{"formula": "CaLaGa3O7", "sg": "Cmm2", "xc": "r2SCAN", "bulk modulus [GPa]": 108}